We ran r2SCAN on BaAl4O7 (Pnma) (at 600 K) and found that its cubic anharmonic force as a percentage of the harmonic force at classical thermal displacements is 21, its percent 4-phonon contribution to τ⁻¹ of heat-carrying phonons is 19 and its off-diagonal contribution to lattice thermal conductivity in percent is 55.
When MgMn(SeO4)2 (I-4m2, No. 119) (300 K) is calculated with r2SCAN+U, the cubic anharmonic force as a percentage of the harmonic force at classical thermal displacements is 16, the percent 4-phonon contribution to τ⁻¹ of heat-carrying phonons is 17 and the off-diagonal contribution to lattice thermal conductivity in percent is 29.
When ordered Ga0.5Al0.5Sb (P-4m2, No. 115) (300 K) is calculated with r2SCAN+rVV10, the cubic anharmonic force as a percentage of the harmonic force at classical thermal displacements is 16, the percent 4-phonon contribution to τ⁻¹ of heat-carrying phonons is 21 and the off-diagonal contribution to lattice thermal conductivity in percent is 0.00.
When germanium selenide (R-3m, No. 166) (300 K) is calculated with r2SCAN+rVV10, the cubic anharmonic force as a percentage of the harmonic force at classical thermal displacements is 19, the percent 4-phonon contribution to τ⁻¹ of heat-carrying phonons is 6 and the off-diagonal contribution to lattice thermal conductivity in percent is 1.
We ran r2SCAN on famatinite-type Cu3AsSe4 (300 K) and found that its cubic anharmonic force as a percentage of the harmonic force at classical thermal displacements is 25, its percent 4-phonon contribution to τ⁻¹ of heat-carrying phonons is 14 and its off-diagonal contribution to lattice thermal conductivity in percent is 3.
We ran r2SCAN on CuMg2(AsO4)2 (P-1, No. 2) (300 K) and found that its cubic anharmonic force as a percentage of the harmonic force at classical thermal displacements is 16, its percent 4-phonon contribution to τ⁻¹ of heat-carrying phonons is 6 and its off-diagonal contribution to lattice thermal conductivity in percent is 3.
We ran r2SCAN on KLa2TaO6 (C2/m, No. 12) (300 K) and found that its cubic anharmonic force as a percentage of the harmonic force at classical thermal displacements is 15, its percent 4-phonon contribution to τ⁻¹ of heat-carrying phonons is 4 and its off-diagonal contribution to lattice thermal conductivity in percent is 10.
We ran r2SCAN on hexagonal lithium antimonide (P6_3/mmc, No. 194) (300 K) and found that its cubic anharmonic force as a percentage of the harmonic force at classical thermal displacements is 23, its percent 4-phonon contribution to τ⁻¹ of heat-carrying phonons is 13 and its off-diagonal contribution to lattice thermal conductivity in percent is 7.
We ran r2SCAN on InVO4 (Cmcm) (at 600 K) and found that its cubic anharmonic force as a percentage of the harmonic force at classical thermal displacements is 20, its percent 4-phonon contribution to τ⁻¹ of heat-carrying phonons is 13 and its off-diagonal contribution to lattice thermal conductivity in percent is 6.
We ran r2SCAN+U on CrVF6 (R-3, No. 148) (600 K) and found that its cubic anharmonic force as a percentage of the harmonic force at classical thermal displacements is 25, its percent 4-phonon contribution to τ⁻¹ of heat-carrying phonons is 14 and its off-diagonal contribution to lattice thermal conductivity in percent is 11.
When SrGaAlTe4 (P4/nbm) (at 300 K) is calculated with r2SCAN+rVV10, the cubic anharmonic force as a percentage of the harmonic force at classical thermal displacements is 19, the percent 4-phonon contribution to τ⁻¹ of heat-carrying phonons is 8 and the off-diagonal contribution to lattice thermal conductivity in percent is 4.
We ran r2SCAN+U on LaMo3(BO3)4 (R32) (at 300 K) and found that its cubic anharmonic force as a percentage of the harmonic force at classical thermal displacements is 13, its percent 4-phonon contribution to τ⁻¹ of heat-carrying phonons is 31 and its off-diagonal contribution to lattice thermal conductivity in percent is 14.
When trirutile-type Al2TeO6 (300 K) is calculated with r2SCAN, the cubic anharmonic force as a percentage of the harmonic force at classical thermal displacements is 11, the percent 4-phonon contribution to τ⁻¹ of heat-carrying phonons is 2 and the off-diagonal contribution to lattice thermal conductivity in percent is 1.
When Pr3Si2S8I (C2/c, No. 15) (600 K) is calculated with r2SCAN, the cubic anharmonic force as a percentage of the harmonic force at classical thermal displacements is 23, the percent 4-phonon contribution to τ⁻¹ of heat-carrying phonons is 15 and the off-diagonal contribution to lattice thermal conductivity in percent is 38.
We ran r2SCAN on Cu2MnAlSe4 (I-4, No. 82) (300 K) and found that its cubic anharmonic force as a percentage of the harmonic force at classical thermal displacements is 23, its percent 4-phonon contribution to τ⁻¹ of heat-carrying phonons is 17 and its off-diagonal contribution to lattice thermal conductivity in percent is 1.
We ran r2SCAN on ZnGaAlS4 (I-4, No. 82) (600 K) and found that its cubic anharmonic force as a percentage of the harmonic force at classical thermal displacements is 25, its percent 4-phonon contribution to τ⁻¹ of heat-carrying phonons is 13 and its off-diagonal contribution to lattice thermal conductivity in percent is 2.